Calculations on Sc₂ZrPdCu₂Al₃ (space group Amm2) with PET-OMat-S (machine-learned potential) yield a volume of the conventional unit cell (Z = 2) of 309.6 Å³. Calculations on LaHgPb (space group P6₃mc) with r²SCAN yield a volume of the unit cell of 175.1 Å³, a number of atoms in the cell of 6 and a volume per atom of 29.19 Å³. With GGA-PBEsol, we obtain for SiCO₄ (space group C222₁) a unit-cell volume of 243.9 Å³ and a number of atoms in the cell of 24. Calculations on Pb₂Ge₃ (space group R-3m) with r²SCAN yield a cell volume V (hexagonal axes) of 871.0 Å³ and a number of formula units Z of 6. With HSE12s, we obtain for Li₃SbTe₄ (space group I-42m) a unit cell volume (16 atoms) of 514.5 Å³. Calculations on ilmenite AgSbO₃ with GGA-PBE yield a unit cell volume (hexagonal axes) of 431.9 Å³ and a number of formula units Z of 6. Calculations on InSnP (space group F-43m) with PET-OMat-S (machine-learned potential) yield a cell volume (12 atoms) of 340.3 Å³ and a volume per atom of 28.36 Å³. With r²SCAN, we obtain for Ca₂PtAl (space group Amm2) a unit cell volume of 205.6 Å³ and a number of atoms in the cell of 8. Calculations on MoRuN (space group I-4m2) with PET-OMat-S (machine-learned potential) yield a unit cell volume (12 atoms) of 142.3 Å³ and a volume per atom of 11.86 Å³. Calculations on VS₄ (space group C2/c) with r2SCAN+rVV10 yield a unit-cell volume of 438.6 Å³ and a number of formula units Z of 4. With GGA-PBE, we obtain for epsilon-Fe a unit-cell volume (2 atoms) of 20.51 Å³ and a volume per atom of 10.26 Å³. With Stillinger-Weber (force field), we obtain for Hg₄SSe₂Te (space group R3m) a unit cell volume (hexagonal axes) of 685.9 Å³ and a number of atoms in the cell of 24.